First-principles data

[r2SCAN with HSE06 band edges] triclinic ordered Hf0.875Ti0.125O2 (P1, triclinic), Ti self-interstitial (remark: further charges may be stable): no. of unpaired electrons for defect charge +4 = 0.00, no. of unpaired electrons for defect charge +3 = 1
[r2SCAN with HSE06 band edges] BaCu2O2 (I41/amd), interstitial O: no. of unpaired electrons for defect charge 0 = 0.00, no. of unpaired electrons for defect charge -1 = 1, no. of unpaired electrons for defect charge -2 = 0.00
[r2SCAN+rVV10 with HSE06 band edges] orthorhombic Ca2Se4Si (Pnma, orthorhombic), Si vacancy (remark: further charges may be stable): no. of unpaired electrons for defect charge +2 = 0.00, no. of unpaired electrons for defect charge +1 = 1, no. of unpaired electrons for defect charge 0 = 0.00, no. of unpaired electrons for defect charge -2 = 0.00, no. of unpaired electrons for defect charge -3 = 1, no. of unpaired electrons for defect charge -4 = 0.00
[r2SCAN with HSE06 band edges] rhombohedral La2MgNiO6 (R-3, rhombohedral), La vacancy (remark: further charges may be stable): no. of unpaired electrons for defect charge -1 = 2, no. of unpaired electrons for defect charge -2 = 1, no. of unpaired electrons for defect charge -3 = 0.00